DFT results

At the r2SCAN+rVV10 level, La₂PS [R-3m, #166] shows a partial DOS of La 5d states at EF per eV and La atom of 0.54, a partial DOS of La 4f states at EF per eV and La atom of 0.092, a partial DOS of P 3p states at EF per eV and P atom of 0.066 and a partial DOS of S 3p states at EF per eV and S atom of 0.054.
At the r2SCAN+rVV10 level, SrAg₂SnSe₄ [I222, #23] shows a vib. free energy (50 K) of 19 meV/atom, a vib. free energy (100 K) of 11 meV/atom, a vib. free energy (200 K) of -19 meV/atom, a vib. free energy (298 K) of -61 meV/atom, a vib. free energy (600 K) of -233 meV/atom and a vib. free energy (1000 K) of -521 meV/atom.